First-principles data

At the r2SCAN+D3(BJ) level, Te2AsPSe (space group C2/m) shows an avg. distance from As to its 6 NNs of 2.779 Å and an avg. distance from P to its 6 NNs of 2.738 Å.